Calculated properties

We ran r²SCAN+U on europium manganese oxide (Eu3MnO6) [R-3, rhombohedral] and found that its occupation n_5d per Eu atom is 1.1, its Eu 5d-band center vs. E_F (occupied states) is -3.97 eV, its occupation n_4f per Eu atom is 6.4, its Eu 4f-band center vs. E_F (occupied states) is -0.89 eV, its occupation n_3d per Mn atom is 4.8 and its Mn 3d-band center vs. E_F (occupied states) is -5.20 eV. When yttrium palladium germanide (Y5Pd4Ge6) [Immm, orthorhombic] is calculated with r2SCAN, the occupation n_4p per Ge atom is 3.0 and the Ge 4p-band center vs. E_F (occupied states) is -3.07 eV. When amorphous Si0.62Al0.38OxNy (N/(N+O) = 0.62) is calculated with r²SCAN+rVV10 (remark: a learned potential made the glass; this method failed its lab check; its conductivities tend to be low), the AF thermal conductivity at 100 K is 0.508 W/m-K, the AF thermal conductivity at 150 K is 0.805 W/m-K, the AF thermal conductivity at 200 K is 1.03 W/m-K, the AF thermal conductivity at 250 K is 1.20 W/m-K, the AF thermal conductivity at 400 K is 1.49 W/m-K and the AF thermal conductivity at 500 K is 1.59 W/m-K. When tantalum nickel boride (Ta4NiB) [P4/mcc, tetragonal] is calculated with r2SCAN, the EFG V_zz (Ta) is 11.0 ×10²¹ V/m², the η_Q(Ta) is 0.37, the unsigned quadrupole coupling constant (QCC) of Ta is 846 MHz, the highest Ta NQR frequency is 179 MHz, the EFG V_zz (Ni) is 1.36 ×10²¹ V/m² and the η_Q(Ni) is 0.00. When substitutional Sn on the In site (Sn_In) in lanthanum indium sulfide (LaInS3) [Pnma, orthorhombic] is calculated with r²SCAN with HSE06 band edges, the no. of unpaired e⁻ (charge +1) is 0.00, the no. of unpaired e⁻ (charge 0) is 1 and the no. of unpaired e⁻ (charge -1) is 0.00. When substitutional W on the Ta site (W_Ta) in intermetallic Ta2Pd9Zn [P4/mmm, tetragonal] (1 in 8) is calculated with PBEsol, the density of states within about 0.4 eV of the Fermi energy is 0.508 states/eV per atom. When chromium tungsten nitride (CrWN2) [Amm2, orthorhombic] is calculated with r2SCAN, the enthalpy of formation is -0.63 eV/atom. When intermetallic Nb2CoRh5 [Amm2, orthorhombic] is calculated with r2SCAN, the EFG V_zz (Co) is -2.50 ×10²¹ V/m², the η_Q(Co) is 0.39, the unsigned quadrupole coupling constant (QCC) of Co is 25.4 MHz and the highest Co NQR frequency is 5.35 MHz.